Computed values

| formula | space group | functional | remark | result |
|---|---|---|---|---|
| Ti4N | #65 | DFT-r2SCAN | - | unit cell volume 145.8 Å³; number of atoms in the cell 10 |
| wurtzite BAs | P63mc | HSE06+D3 | - | unit cell volume 52.68 Å³; number of formula units Z 2 |
| Ba2La2ZnW2O12 | #148 | DFT-HSE06 | - | unit cell volume (hexagonal axes, Z = 3) 773.9 Å³ |
| Na2TiMoO6 | #25 | DFT-PBE | - | unit cell volume (Z = 1) 122.5 Å³ |
| MgAg2TiS4 | I-4 | DFT-r2SCAN | - | unit cell volume (16 atoms) 362.2 Å³ |
| SrGeF6 | #166 | DFT-HSE06 | - | unit cell volume (hexagonal axes, 24 atoms) 305.5 Å³ |
| NaCd | #59 | PET-OMAD-S (machine-learned potential) | - | unit cell volume 95.68 Å³; number of formula units Z 2; volume per atom 23.92 Å³ |
| Hf3TaSi8 | C222 | DFT-PBE | - | unit cell volume 379.9 Å³; number of atoms in the cell 24 |
| Ca2MgAsSb | Cmc21 | DFT-r2SCAN | - | unit cell volume 559.1 Å³; number of formula units Z 4 |
| K4H3F | #139 | PET-MAD-S 1.6 (machine-learned potential) | - | unit cell volume 338.1 Å³; number of formula units Z 2 |
| Ti2TaC | #194 | optB88-vdW | - | unit cell volume 114.3 Å³; number of formula units Z 2; volume per atom 14.29 Å³ |
| ZnReF6 | #148 | DFT-PBEsol | - | unit cell volume (hexagonal axes, Z = 3) 320.2 Å³ |
| AgZnIn2 | Amm2 | DFT-r2SCAN | - | unit cell volume 166.8 Å³; number of formula units Z 2 |
| ZrTe6Cl6 | #57 | r2SCAN+rVV10 | - | unit cell volume (52 atoms) 1579 Å³; volume per atom 30.37 Å³ |
| KV4O10 | #63 | r2SCANh | - | unit cell volume 788.4 Å³; number of formula units Z 4 |
| YScGaN3 | #156 | DFT-PBEsol | - | unit cell volume (Z = 1) 69.56 Å³ |
| KBiCu2S3 | #2 | DFT-r2SCAN | - | unit cell volume 627.2 Å³; number of atoms in the cell 28 |
| Tl6WO12 | #148 | r2SCAN+rVV10 | - | unit cell volume (hexagonal axes) 767.9 Å³; number of formula units Z 3 |
| Ca4Mg4SeSTe6 | #6 | PET-MAD-S 1.6 (machine-learned potential) | - | unit cell volume (16 atoms) 544.3 Å³ |
| ordered Si0.25Ge0.75S2 | #121 | rVV10 | - | unit cell volume 537.1 Å³; number of atoms in the cell 24 |
| RbTeO2F | #11 | DFT-r2SCAN | - | unit cell volume 216.9 Å³; number of formula units Z 2 |
| WAl4 | #87 | DFT-PBE | - | unit cell volume 154.7 Å³; number of formula units Z 2 |
| Al2MoO6 | #162 | DFT-HSE06 | - | unit cell volume 82.82 Å³; number of atoms in the cell 9 |
| TiSi | #63 | DFT-PBEsol | doubtful: it relaxed to a cell whose proportions differ from the given one's by over 8% | unit cell volume (Z = 4) 116.1 Å³; volume per atom 14.51 Å³ |